Calculated properties

TbMn2Ge2 (I4/mmm)
functional: r²SCAN
B_0: 86 GPa

orthorhombic Sb2TeS2 (Pnma)
functional: r²SCAN+rVV10
B_0: 19 GPa